Calculated properties

LDA predicts that triclinic Cu2CdSiS2TeSe (P1) (remark: doubtful: it includes the strain energy of another functional's geometry) has a mixing enthalpy with respect to C2 Cu2CdSiS2Se2 and C2 Cu2CdSiS2Te2 of 6.236 meV per atom.